In3AlP4 (I-42m), light: 638, lifetime: 1, gap: HSE06, bands: semilocal, shift: -0.08 by AMSET (on r2SCAN's bands) (remark: with an input set by hand) → mobility of electrons in the cell 1366.4 cm²/(V s), mobility of holes in the cell 111.3 cm²/(V s)